## Mn$_2$IrCo$_2$PtAl$_2$ (P$\bar{4}$m2)
SevenNet-0 (machine-learned potential) results
elastic constant C44: 59.31 GPa
Poisson's ratio (Hill average): 0.424
longitudinal speed of sound in a polycrystal: 4.750 km/s
transverse speed of sound in a polycrystal: 1.728 km/s
elastic Debye temperature: 246.8 K

## La6HfNbBi10 (P-31m)
PET-OMAD-S (machine-learned potential) results
elastic constant C44: 22.14 GPa
Poisson's ratio (Hill average): 0.309
longitudinal speed of sound in a polycrystal: 2.877 km/s
transverse speed of sound in a polycrystal: 1.512 km/s
elastic Debye temperature: 163.6 K